Compound; Symmetry; Case; Theory; Remark; Result
Ga2(SeO4)3; R-3, No. 148; -; r2SCAN; -; "strongest infrared line 872 cm-1; strongest infrared line's intensity 1976 km/mol; total infrared intensity 9564 km/mol; highest polar longitudinal frequency 1009 cm-1"
Rb4MgCdPb2; C2/m, No. 12; at T = 300 K; r2SCAN; -; "cubic forces at classical thermal displacements percent of harmonic 27; four phonon percent of heat carrying phonons scattering 13; tunnelling percent of conductivity 11"
anatase TiO2; I41/amd; Mg on Ti's site next to Y on Ti's site; r2SCAN; -; "metastable transition level above valence band (-1/-2) 0.92 eV; metastable transition level above valence band (-2/-3) 0.41 eV"
MnSn2O2Cl2; C2/m, No. 12; parallel spin alignment; MS1; -; net moment 0.71 μB/atom
FePtPdCu; I-4m2, No. 119; neutral antisite Cu on the Fe sublattice, supercell of 32 atoms; mBEEF; -; "density of states within about 0.4 eV of the Fermi level 0.457 states/eV per atom; spin polarisation near the Fermi level -38.10 %; net spin moment of the cell 28.52 μB; largest spin moment on one atom 3.443 μB"
SrRh(BO3)2; R-3, No. 148; -; r2SCAN; -; volume 11.4 Å³/atom
GaAs; -; S–vacancy defect pair (S(As)–Va(As)); HSE06; "S_As–v_As(-1) can rearrange into a lower defect; the host may rearrange around S_As–v_As(-1); S_As–v_As can rearrange into a lower defect; v_As can rearrange into a lower defect"; binding energy (positive if they attract) (Fermi level at the conduction band's bottom) 0.61 eV
YZrGa6; P4/mmm, No. 123; -; r2SCAN; -; "plasma frequency 5.66 eV; rms Fermi velocity 8.71 ×10⁵ m/s; resistivity times mean free path 14.8 ×10⁻¹⁶ Ω m²; lowest plasma frequency 5.61 eV; highest plasma frequency 5.76 eV; resistivity times mean free path along best axis 14.6 ×10⁻¹⁶ Ω m²"
RbWO(P2O7); P21/c, No. 14; -; r2SCAN+U; -; "highest phonon frequency 1297 cm-1; highest longitudinal phonon frequency at gamma 1297 cm-1; mean phonon frequency 471 cm-1; Debye temperature of the mean phonon frequency 904 K; widest phonon gap 162 cm-1; zero point energy 87.7 meV/atom"
LaAg3Au; P21/m, No. 11; -; r2SCAN; -; "states at the Fermi level per eV per atom of its element (La 5d) 1.24; states at the Fermi level per eV per atom of its element (La 4f) 0.13; states at the Fermi level per eV per atom of its element (Ag 4d) 0.046; states at the Fermi level per eV per atom of its element (Au 5d) 0.061"
bilayer with W0.5Mo0.5Se2 on top of WTeS; -; -; r2SCAN+rVV10 with HSE06 band edges; this method failed a lab check: barrier for holes; hole barrier from the lower sheet into the upper -0.577 eV
PbBrF(001) [P4/nmm] covered by BaO2(001) [I4/mmm]; -; -; r2SCAN+rVV10 with HSE06 band edges; -; "valence offset (film less substrate) 1.98 eV; conduction offset (film less substrate) 2.58 eV"